DFT results

We ran HSE06 on LaMnO3 (P4/mbm) and found that its sizes of the largest moments within atomic spheres (Mn) is 3.50 μB. As measured, LaMnO3 (perovskite, Pnma) has an ordered moment of 3.9 μB (for Mn).

We ran HSE06 on BaInO3 (Pm-3m) and found that its sizes of the largest moments within atomic spheres (O) is 0.36 μB.

We ran HSE06 on Na3Cr4F12 (R-3) and found that its sizes of the largest moments within atomic spheres (Cr) is 3.15 μB.

When CuFe2(AsO4)2(OH)2 (P-1) is calculated with HSE06, the sizes of the largest moments within atomic spheres (Fe) is 4.00 μB, the sizes of the largest moments within atomic spheres (Cu) is 0.77 μB and the sizes of the largest moments within atomic spheres (O) is 0.11 μB.

When Ba2ZnTaO6 (Fm-3m) is calculated with HSE06, the sizes of the largest moments within atomic spheres (O) is 0.16 μB.

When Mg3Co2O7 (Cmc21) is calculated with HSE06, the sizes of the largest moments within atomic spheres (Co) is 1.02 μB.

We ran HSE06 on CsTlCoCl4 (P21/m) and found that its sizes of the largest moments within atomic spheres (Co) is 2.58 μB.

When K2LiPdF6 (I4/mmm) is calculated with HSE06, the sizes of the largest moments within atomic spheres (Pd) is 0.62 μB and the sizes of the largest moments within atomic spheres (F) is 0.12 μB.

When RbNaCo2Cl8 (P1) is calculated with HSE06, the sizes of the largest moments within atomic spheres (Co) is 2.93 μB and the sizes of the largest moments within atomic spheres (Cl) is 0.18 μB.

When TlCoF5 (C2/c) is calculated with HSE06, the sizes of the largest moments within atomic spheres (Co) is 2.64 μB.

When Na2CdMnBr6 (R3) is calculated with HSE06, the sizes of the largest moments within atomic spheres (Mn) is 4.56 μB.

When CsMoCl6 (R3m) is calculated with HSE06, the sizes of the largest moments within atomic spheres (Mo) is 0.70 μB.